DFT results

RuAg2O2F4 [C2/m] was studied in r2SCAN, where its minimum first-shell distance around F equals 1.978 Å and its first-shell F bond distance (max.) equals 1.978 Å.